Simulation summary

crystal  space group  theory  result
BaCa₄Pt₂In  No. 140  r²SCAN  unit cell volume (Z = 4) 944.3 Å³; volume per atom 29.51 Å³
Mo2Ni6Ge3  Pmmn  GGA-PBE  unit cell volume 281.8 Å³; number of formula units Z 2; volume per atom 12.81 Å³
SrAgGe  No. 194  r²SCAN  unit cell volume (Z = 2) 154.1 Å³
Ag  Fm-3m  GFN1-xTB (tight binding)  unit cell volume 75.63 Å³; number of atoms in the cell 4